Simulation summary

Li3BS3 [Pnma] (at 300 K) was studied in r²SCAN, where its κL along a in a single 100 nm grain equals 2.4 W/m·K, its lattice thermal conductivity along the b axis within a single 100 nm grain equals 1.9 W/m·K and its single-grain lattice thermal conductivity κl (c axis, 100 nm grain) equals 2.2 W/m·K.